DFT results

compound; space group; method; remark; result
tetragonal Ni4Pd; I4/mmm, no. 139; DFT-HSE06; -; magnetic moment 3.90 μB/formula unit
SmNiSi; I41md; DFT-PBEsol; another spin order may be lower; total magnetic moment 5.62 μB per formula unit
rhombohedral lead fluorosilicate; R-3m, no. 166; DFT-r2SCAN; -; magnetic moment per formula unit 0.00 μB
tetragonal Al4Pd3CoSr2; P-4m2, no. 115; DFT-PBEsol; -; total spin moment per formula unit 0.00 μB
tetragonal Th2MnGeO3; P4/nmm, no. 129; DFT-r2SCAN; -; net magnetisation per formula unit 0.00 μB
rhombohedral MoIn6O12; R-3, no. 148; DFT-r2SCAN; -; total magnetic moment 0.00 μB/formula unit
monoclinic Ti2WCr3C6; C2/m, no. 12; DFT-r2SCAN; another spin order may be lower; total spin moment 6.30 μB/formula unit
rhombohedral BiTlF6; R-3, no. 148; DFT-r2SCAN; -; net moment 0.00 μB/formula unit
monoclinic Ni5Ti3P4; Pm, no. 6; DFT-PBE; -; net moment 0.00 μB/formula unit
monoclinic MoZr2Ba3O9; C2/m, no. 12; r2SCAN+U; -; magnetic moment 0.00 μB per formula unit
C4H5O2N3; P1; HSE06+D3; -; net moment 0.00 μB/formula unit
monoclinic fluorosulfuryl azide; Cc, no. 9; r2SCAN+rVV10; -; magnetic moment 0.00 μB/formula unit
orthorhombic FeHf2Si; Cmcm, no. 63; DFT-r2SCAN; -; magnetic moment 0.67 μB per formula unit
tetragonal FeW2B2; P4/mbm, no. 127; DFT-r2SCAN; other calculations of this phase find no net moment; net magnetisation per formula unit 2.12 μB
hexagonal Mg6FeGe2; P-62m, no. 189; DFT (LDA); another spin order may be lower; magnetic moment 1.80 μB per formula unit
tetragonal K4SeS; P4/mmm, no. 123; DFT-r2SCAN; -; magnetic moment per formula unit 0.00 μB
cubic CdYb2S4; Fd-3m, no. 227; B3LYP; in its own antiferromagnetic order; total magnetic moment per formula unit 0.00 μB
monoclinic Sn2In3Co2Zr4; P2/m, no. 10; DFT-r2SCAN; -; net moment 0.00 μB/formula unit
ZrRuF8; Cmmm; r2SCAN+rVV10; -; magnetic moment 0.00 μB/formula unit
tetragonal FeMn2LiTe4; I-42m, no. 121; r2SCAN+rVV10; -; magnetic moment 5.00 μB/formula unit
HfFe5; P6/mmm; DFT-r2SCAN; -; magnetic moment 11.36 μB per formula unit
triclinic CuLu2LiTe4; P-1, no. 2; r2SCAN+rVV10; -; total magnetic moment 0.00 μB/formula unit
tetragonal MoRb2Cl4Br2; I4/mmm, no. 139; AM05; another spin order may be lower; total magnetic moment per formula unit 2.00 μB
CoPt4Ni4; I4/mmm; r2SCAN+rVV10; another spin order may be lower; net magnetic moment 6.86 μB per formula unit